| Formula | Space group | Method | Result |
|---|---|---|---|
| HfSc<sub>8</sub> | #139 | r2SCAN | total magnetic moment 0.00 μB/formula unit |
| Ba24Te15SO72 | P3m1 | r2SCAN | magnetic moment per formula unit 0.00 μB |
| CdMnO<sub>3</sub> | #140 | r2SCAN | net magnetic moment 0.00 μB per formula unit |
| CaO6 | Fddd | r2SCAN | magnetic moment per formula unit 0.00 μB |